First-principles data

r2SCAN meta-GGA gives TiHg [P4/nmm] a volume of the conventional unit cell (Z = 2) of 76.48 Å³ and a volume per atom of 19.12 Å³.